Calculated properties

orthorhombic magnesium zinc telluride MgZn2Te3 in Imm2 | MACE-MPA-0 (machine-learned potential) | unit cell volume 376.7 Å³ | number of formula units Z 2 | volume per atom 31.39 Å³
hexagonal bismuth lead oxide BiPbO2 in P63/mmc | MACE-MPA-0 (machine-learned potential) | unit cell volume 162.3 Å³ | number of atoms in the cell 8
orthorhombic calcium ruthenium gallium silicide Ca3Ru2Ga2Si4 in Immm | r2SCAN | unit cell volume (Z = 2) 423.1 Å³ | volume per atom 19.23 Å³
ScAg2Al in Fm-3m | PBEsol | unit cell volume 276.0 Å³ | number of formula units Z 4
triclinic aluminum niobium iridium telluride AlNbIrTe5 in P1 | r2SCAN+rVV10 | unit cell volume 1375 Å³ | number of atoms in the cell 48
orthorhombic barium calcium oxide BaCa2O3 in Immm | MACE-MPA-0 (machine-learned potential) | unit cell volume (Z = 2) 201.7 Å³
SrPdH2F in P4/mmm | r2SCAN | unit cell volume 65.40 Å³ | number of atoms in the cell 5
tetragonal cadmium manganese oxide Cd2Mn3O5 in I4/mmm | PBEsol | unit cell volume 235.6 Å³ | number of formula units Z 2